[r2SCAN+rVV10] C₅H₅ON₃ [P1̄, triclinic]: elastic constant C45 = 1.9 GPa, elastic constant C46 = -3.7 GPa, elastic constant C56 = -3.0 GPa
[r2SCAN meta-GGA] Co1 Fe12 Ge3 [Pm3̄m, cubic]: reflectance at 450 nm = 55 %, reflectance at 550 nm = 57 %, reflectance at 633 nm = 56 %, reflectance at 650 nm = 55 %
[r2SCAN+rVV10] K2GeSe3 [P-1]: formation energy per atom = -1.01 eV atom⁻¹
[rVV10] Se2 Sn1 Te2 Zr1 [P3m1, trigonal], at the lattice parameters of ZrTiSe₂Te₂: N(E) within ~0.2 eV of EF = 0.418 states/eV per atom
[r2SCAN meta-GGA] ScSi on Si(110), with segregated Er: interface energy E_int = 0.27 J/m²
[HSE06 hybrid DFT] Al3 As1 In1 Sb3 [Pmc2₁, orthorhombic]: theoretical smallest valence-to-conduction band separation at the same k-point = 1.06 eV
[r2SCAN shifted to the HSE06 gap] Ag1 Ca5 O6 [C2/m, monoclinic]: static refractive index n(0) = 2.10, optical dielectric constant = 4.42, optical constant n at 589 nm = 2.19, static electronic birefringence = 0.343, birefringence at 589 nm = 0.514, energy at which direct absorption first reaches 1 per micrometre = 1.69 eV
[r2SCAN meta-GGA] L12 trititanium aluminide(111) surface, top layer Ti₃Al, then Ti₃Al: E_surf = 2.01 J/m²
[r2SCAN meta-GGA] Ag1 Al6 Zn2 [C2/c, monoclinic]: Ag 4d contribution to N(EF) in states per eV per Ag atom = 0.078, Zn 3d contribution to N(EF) in states per eV per Zn atom = 0.013, Al 3p contribution to N(EF) in states per eV per Al atom = 0.28
[r2SCAN meta-GGA] D019 MoIr₃: interband part of Im ε(ω) at a photon energy of 3 eV = 39, interband part of Im ε(ω) at a photon energy of 5 eV = 12
[r2SCAN+U] CeMn3Cr4O12 [Im-3]: formation energy per atom = -2.48 eV atom⁻¹
[r2SCAN+rVV10] thallium tetrachloroaurate [C2/c, monoclinic]: average Bader volume of Tl = 30.2 Å3, average Bader volume of Au = 21.0 Å3, average Bader volume of Cl = 27.8 Å3